DFT results

- CoMgCsH6 in #149: r2SCAN meta-GGA electron band mass 1.20 m₀
- Ag2Cr2O7 in C2/m: MS0 (remark: doubtful) electron band mass 1.22 m₀
- ZnRbCl3 in #36: r2SCAN+rVV10 electron band mass 0.44 m₀
- AlGa2In2P5 in #44: DFT (PBEsol) electron band mass 0.12 m₀
- YCuSe2 in C2/m: DFT-LDA electron band mass 0.62 m₀
- CdMgSi2As4 in #82: M11-L electron band mass 0.17 m₀
- Zn3BaO4 in #65: HSE12s electron band mass 0.37 m₀
- Mg2CoNb2O8 in C2/c: r2SCAN+U electron band mass 3.80 m₀
- ZrCu2Cl6 in #148: r2SCAN meta-GGA (remark: doubtful) electron band mass 1.86 m₀
- ScNiRbCl6 in #149: r2SCAN+U+rVV10 electron band mass 22.00 m₀
- Tc3GaO12 in #161: r2SCAN meta-GGA electron band mass 17.00 m₀
- Li2HPSe4 in #1: PBEsol+D3(BJ) electron band mass 1.22 m₀
- barite-type barium fluoroberyllate: r2SCAN meta-GGA electron band mass 0.55 m₀
- PbHg4S5 in Imm2: r2SCAN meta-GGA electron band mass 0.68 m₀
- BaP2O4H4 in Ccce, -0.5% uniaxial strain along [001]: HSE06+D3(BJ) electron band mass 0.71 m₀
- C7H3ClN4 in P21/c: r2SCAN+rVV10 electron band mass 3.60 m₀
- Cu2HPS4 in #1: PBEsol+D3(BJ) electron band mass 0.48 m₀
- PuKRbO4 in #63: r2SCAN meta-GGA electron band mass 2.60 m₀
- double perovskite InSr2SbO6: r2SCAN meta-GGA electron band mass 0.38 m₀
- Al3CuSb2Te2 in #115: DFT (PBEsol) (remark: doubtful) electron band mass 0.11 m₀
- C22H16Cl2N6O4 in #2: r2SCAN+rVV10 electron band mass 20.00 m₀
- C13H10N2O4 in #2: r2SCAN+rVV10 electron band mass 4.70 m₀
- (NH4)2S2O5 in Pnma: r2SCAN+rVV10 electron band mass 3.90 m₀
- C8H4F4N2O in #2: r2SCAN+rVV10 electron band mass 0.94 m₀